Computed values

CsCaCuSe2 [Cmme]; HSE06; cell volume V: 691.8 Å³; number of atoms in the cell: 20
AlCoMn [Cmcm]; r2SCAN; cell volume (12 atoms): 147.5 Å³; volume per atom: 12.29 Å³
ZrO2 [P42/nmc]; r2SCAN; volume of the unit cell (Z = 2): 67.80 Å³
AgNaC$_2$N$_2$ [R$\bar{3}$m]; PBEsol; cell volume (hexagonal axes): 309.0 Å³; number of atoms in the cell: 18; volume per atom: 17.17 Å³
Ca$_2$P [R$\bar{3}$m]; PBEsol; cell volume (hexagonal axes, 9 atoms): 301.9 Å³
GaPd$_2$Mg [Fm$\bar{3}$m]; r2SCAN; unit cell volume (16 atoms): 238.2 Å³; volume per atom: 14.89 Å³
Na$_2$KGe$_3$S$_6$ [P$\bar{1}$]; HSEsol; unit cell volume: 621.8 Å³; number of formula units Z: 2
BaK$_2$Ge$_4$ [R3m]; r2SCAN; unit cell volume (hexagonal axes): 695.5 Å³; number of formula units Z: 3
Ti2Ga [P63/mmc]; PBEsol; volume of the unit cell (Z = 2): 93.41 Å³
W2Mn4GeSi [P4/mmm]; BEEF-vdW; unit cell volume: 100.5 Å³; number of formula units Z: 1
Y2AuO2 [I4/mmm]; PBEsol; volume of the conventional unit cell: 173.1 Å³; number of formula units Z: 2; volume per atom: 17.31 Å³
OsLiCsO$_4$ [I$\bar{4}$]; SOGGA11-X; cell volume: 297.3 Å³; number of atoms in the cell: 14; volume per atom: 21.24 Å³
LiTiVO4 [C2/m]; r2SCAN+U; cell volume V (28 atoms): 305.2 Å³
LuZrPtAu3 [Cm]; PET-MAD-S 1.6 (machine-learned potential); volume of the unit cell: 227.5 Å³; number of atoms in the cell: 12
BeCdZn2P4 [P21]; r2SCAN; conventional cell volume: 276.0 Å³; number of atoms in the cell: 16
C$_6$F$_4$S$_4$ [P2$_1$/c]; HSE06+D3(BJ); unit-cell volume (Z = 2): 439.4 Å³
YF$_3$ [Pm$\bar{3}$m]; r2SCAN; unit cell volume (4 atoms): 82.48 Å³; volume per atom: 20.62 Å³
POF [P21]; PET-MAD-S 1.6+D3(BJ) (machine-learned potential); unit-cell volume: 90.84 Å³; number of formula units Z: 2
HgZnCd$_3$Se$_3$Te$_2$ [Cm]; PBEsol; cell volume V (20 atoms): 583.6 Å³
tetragonal HgAg$_2$I$_4$; revPBE+D3(BJ); unit-cell volume: 505.2 Å³; number of atoms in the cell: 14
Th$_2$CCl$_2$ [P$\bar{3}$m1]; r2SCAN+rVV10; conventional cell volume (Z = 1): 121.0 Å³
Al$_{10}$Ga$_2$CoSc$_2$ [P4/mmm]; PBEsol; cell volume V (Z = 1): 243.0 Å³
SrHF [F$\bar{4}$3m]; PBEsol; conventional cell volume: 191.5 Å³; number of atoms in the cell: 12
Ga$_4$TeS$_3$H$_4$ [P1]; HSE06+D3(BJ); unit cell volume: 232.8 Å³; number of formula units Z: 1